Calculated properties

At the r2SCAN+rVV10 level, the neutral C interstitial (C_i) in MnCo7 in Fm-3m, No. 225 (32-atom cell) shows a DOS within ~0.4 eV of EF of 0.724 states/eV per atom, a spin polarization P close to the Fermi level of -55.43 % and a largest on-site spin moment of 3.315 μ_B.
According to r2SCAN-L, PtAgCu5Al in R3m has a DOS within ~0.4 eV of EF of 0.348 states/eV per atom.
According to vdW-DF3-opt2, a neutral Zn vacancy (Vac_Zn) in VRu2Zn in P4/mmm, No. 123 (32-atom cell) has a DOS within ~0.4 eV of EF of 0.799 states/eV per atom.
According to v2-sregTM, VPt3Se4Te4 in P3m1, No. 156 (no spin) has a DOS within ~0.4 eV of EF of 0.493 states/eV per atom.
At the PBEsol level, Ag substituting for Mg in SrMg2Cu2Sn2 in R-3m (1 in 8) (remark: doubtful: this method may have relaxed the cell to another structure than the given one) shows a DOS within ~0.4 eV of EF of 0.264 states/eV per atom.
According to HSE06+D3(BJ), ordered ZrSnS2.5SeTe0.5 in P3m1, No. 156 (4 + 4 superlattice) has a DOS within ~0.4 eV of EF of 0.103 states/eV per atom.
According to r²SCAN, HfScMn4Al8 in P4/mmm, No. 123 has a DOS within ~0.4 eV of EF of 0.497 states/eV per atom, a spin polarization P close to the Fermi level of -14.25 % and a largest on-site spin moment of 2.987 μ_B.
According to r²SCAN, Nb7B6S in C2, No. 5 (middle pair) has a DOS within ~0.4 eV of EF of 0.365 states/eV per atom.
At the PBEsol level, Pd2PtIn3 in P-3m1 shows a DOS within ~0.4 eV of EF of 0.357 states/eV per atom, a maximum phonon frequency at Γ (simulation cell) of 153.2 1/cm and a formation energy referenced to the Pm-3m phases of PdIn and PtIn of -14.44 meV atom⁻¹.
According to r²SCAN, TiTeH2 in Cm, No. 8 has a DOS within ~0.4 eV of EF of 0.260 states/eV per atom and a maximum phonon frequency at Γ (simulation cell) of 1188 1/cm.
At the PBEsol level, N-site C (C_N) in Sr2RhPtN in P4/mmm, No. 123 (1 in 6) shows a DOS within ~0.4 eV of EF of 0.442 states/eV per atom.
According to r²SCAN, Mn2FePtNi8 in Cm, No. 8 (+1.6% biaxial strain in the (100) plane) has a DOS within ~0.4 eV of EF of 0.527 states/eV per atom, a spin polarization P close to the Fermi level of -37.62 %, a largest on-site spin moment of 3.732 μ_B, a total energy per atom referenced to zero strain of 6.564 meV atom⁻¹ and a mean in-plane stress (negative in compression) of 5.604 GPa.
According to r2SCAN-L, Se-site Br (Br_Se) in Pd3Se in Cmcm, No. 63 (1 in 8) has a DOS within ~0.4 eV of EF of 0.573 states/eV per atom.
According to r2SCAN+rVV10, AlB2-type MnB2 in P6/mmm has a DOS within ~0.4 eV of EF of 0.143 states/eV per atom and a largest on-site spin moment of 3.034 μ_B. As measured, it has an ordered moment of 2.6 μB (for Mn, 77 K).
At the LDA level, W3NbMo2Ru3Ni3 in P-1 (remark: doubtful: the average over energy may be far from the value at the Fermi level itself, and can even change the other way) shows a DOS within ~0.4 eV of EF of 0.675 states/eV per atom.
At the WC level, Sn substituting for Zn in AuCu3Zn4 in P4/mmm (1 in 16) shows a DOS within ~0.4 eV of EF of 0.240 states/eV per atom.